DFT results

According to rev-vdW-DF2, GeSi4C5 (R3m) has a unit cell volume (hexagonal axes) of 325.0 Å³ and a number of formula units Z of 3.
At the SevenNet-l3i5+D3(BJ) (machine-learned potential) level, monoclinic ordered ZrSe1.5S0.5 (Cm, no. 8) shows a unit cell volume (12 atoms) of 289.2 Å³.
According to r²SCAN, monoclinic CuPO4 (C2/c, no. 15) has a unit cell volume of 297.8 Å³, a number of atoms in the cell of 24 and a volume per atom of 12.41 Å³.
According to GGA-PBE, zinc-blende CdSe (F-43m) has a unit cell volume of 236.5 Å³ and a number of atoms in the cell of 8.
At the GGA-PBEsol level, L21 TiCo2Al shows a unit cell volume of 191.0 Å³ and a number of atoms in the cell of 16.
At the r²SCAN level, LaRh5P2 (Immm) shows a unit cell volume (16 atoms) of 251.4 Å³.
At the GGA-PBEsol level, BaScCuTe2Se (Cmc21) shows a unit cell volume of 645.9 Å³ and a number of formula units Z of 4.
According to GGA-PBEsol, La2Mn4AlGa3C2 (I4mm) has a unit cell volume of 348.2 Å³, a number of atoms in the cell of 24 and a volume per atom of 14.51 Å³.
At the GGA-PBEsol level, trigonal Cd2ZnSe3 (P31m, no. 157) shows a unit cell volume of 312.8 Å³ and a number of formula units Z of 2.
According to SevenNet-0+D3(BJ) (machine-learned potential), monoclinic Bi3SbTe6 (Pm, no. 6) has a unit cell volume (Z = 1) of 329.8 Å³.
According to PET-OMat-S (machine-learned potential), hexagonal Cd3BiPAs2 (P-6m2, no. 187) has a unit cell volume (Z = 1) of 219.0 Å³.
At the HSEsol level, K2LiLuP2 (Ibam) shows a unit cell volume (Z = 4) of 630.7 Å³ and a volume per atom of 26.28 Å³.
At the r2SCANh level, CuBS2 (Pna21) shows a unit cell volume of 225.9 Å³ and a number of formula units Z of 4.
According to PET-OMat-S (machine-learned potential), cubic Cs2GeCl6 (Fm-3m, no. 225) has a unit cell volume (Z = 4) of 1189 Å³.
At the MACE-MPA-0 (machine-learned potential) level, CsCl-type RuAl shows a unit cell volume of 27.25 Å³ and a number of formula units Z of 1.
At the PET-OMat-S (machine-learned potential) level, hexagonal Ti6RhTe2 (P-62m, no. 189) shows a unit cell volume of 162.5 Å³ and a number of atoms in the cell of 9.
According to GGA-PBEsol, orthorhombic TiRuBi2O8 (Amm2, no. 38) has a unit cell volume (Z = 2) of 310.6 Å³ and a volume per atom of 12.94 Å³.
At the MACE-MPA-0 (machine-learned potential) level, monoclinic CaMnS2O8 (C2/m, no. 12) shows a unit cell volume of 327.7 Å³ and a number of formula units Z of 2.
At the GGA-PBEsol level, willemite-II Si3N4 shows a unit cell volume of 269.2 Å³ and a number of formula units Z of 4.
At the r²SCAN level, cubic Pr2Ru2O7 (Fd-3m, no. 227) shows a unit cell volume (88 atoms) of 1138 Å³ and a volume per atom of 12.93 Å³.
According to AM05, tetragonal MgAl2Se4 (I-42m, no. 121) has a unit cell volume of 358.5 Å³ and a number of formula units Z of 2.
At the r²SCAN level, FrAcO2 (P63/mmc) shows a unit cell volume (Z = 2) of 188.2 Å³.
At the GGA-PBE level, cubic antiperovskite Rb3AuO shows a unit cell volume (5 atoms) of 176.6 Å³.
At the AM05+SOC level, SrMg2H6 (P4/mmm) shows a unit cell volume of 114.4 Å³ and a number of formula units Z of 1.
According to SCAN, monoclinic RhSiS (P21/c, no. 14) has a unit cell volume (12 atoms) of 184.8 Å³.
According to GGA-PBEsol, Mg3Rh4Al (P4/mmm) has a unit cell volume (8 atoms) of 113.7 Å³.
At the r²SCAN level, orthorhombic Sr8In2Al (Immm, no. 71) shows a unit cell volume of 876.3 Å³ and a number of formula units Z of 2.
At the vdW-DF3-opt1 level, CrB-type YGe (Cmcm, no. 63) shows a unit cell volume (Z = 4) of 176.6 Å³ and a volume per atom of 22.08 Å³.
At the r²SCAN level, tetragonal LaPr3Co8P8 (P4/mmm, no. 123) shows a unit cell volume of 310.8 Å³ and a number of atoms in the cell of 20.
At the PW91 level, cubic ReZn (Pm-3m, no. 221) shows a unit cell volume of 28.08 Å³ and a number of atoms in the cell of 2.
At the HSEsol level, K5NaS3 (P3m1) shows a unit cell volume of 281.8 Å³ and a number of formula units Z of 1.
According to r2SCAN+U, triclinic FeMoO4 (P-1, no. 2) has a unit cell volume (12 atoms) of 134.5 Å³.